Simulation summary

At the r2SCAN+rVV10 level, rock salt SrTe in Fm-3m (at 300 K) shows a third-order anharmonic force in classically sampled thermal configurations as a percent of the harmonic force of 19, a percentage share of four-phonon interactions in the scattering of heat-conducting phonons of 16 and a tunnelling contribution as a percentage of thermal conductivity of 0.00. At the r2SCAN with HSE06 band edges level, O vacancy in delafossite AgScO2 in R-3m (remark: further charges may be stable) shows a full width at half maximum of the emission band at room temperature for electron capture at charge +1 of 0.39 eV. According to HSE06, cubic Mo15Ta in Pm-3m (+1.5% biaxial strain in the (001) plane, other dimensions held) (remark: doubtful) has an E(ε) − E(0) of 14.32 meV atom⁻¹. At the PBE0 level, V_Si in alpha-quartz SiO2 in P3221 (remark: the host may rearrange around v_Si(-2); v_Si(-3) may not be converged) shows a (2-/3-) thermodynamic transition level above the valence band edge of 5.79 eV. According to r2SCAN with HSE06 band edges, Sb vacancy in IrSbP in P21/c has a (2-/3-) thermodynamic transition level above the valence band edge of 1.28 eV and a (2-/3-) thermodynamic transition level below the conduction band edge of 0.18 eV. According to r2SCAN+rVV10 shifted to the HSE06 gap, rhombohedral Lu2CBr2 in R-3m has a n⊥c (λ = 589 nm) of 2.95 and a refractive index n in the crystallographic c direction at λ = 589 nm of 2.69. According to r²SCAN, tetragonal Ir2CrTi3 in P4/mmm has a main component Vzz of the EFG tensor at Cr of 5.24 ×10²¹ V/m², an EFG asymmetry (Cr) of 0.00, a magnitude of e²qQ/h at the Cr site of 19.0 MHz and a highest ν_NQR(Cr) of 9.50 MHz. At the r²SCAN level, GdCuOSe in P4/nmm shows an average on-site force constant of Gd of 192 N/m, an average on-site force constant of Cu of 37 N/m, an average on-site force constant of O of 175 N/m and an average on-site force constant of Se of 101 N/m. According to r²SCAN, tetragonal Nb4SrO6 in P4/mmm has an ε′(633 nm) of 7.7 and an Im(ε) at 633 nm of 14. According to r²SCAN, the Ta 4f photoelectron line of δ-TaN in Fm-3m (reference: tantalum, in space group 229) has a XPS binding energy referenced to EF of 23.94 eV, a BE shift of 2.34 eV, an initial-state core-level shift of 2.55 eV and a BE shift due to core-hole screening of -0.21 eV. At the r²SCAN level, trigonal AlGa2N3 in P3m1 shows a density of 5.22 g cm⁻³, a formation energy ΔEcp relative to the most competing phases of 18 meV atom⁻¹ and a cohesive energy (E_coh) of 4.90 eV per atom. According to r2SCAN+rVV10, orthorhombic MnBeRb2S4 in Fddd has an energy above the hull (EAH) of 68 meV atom⁻¹, a cohesive energy (E_coh) of 3.80 eV per atom and a density of 2.95 g cm⁻³.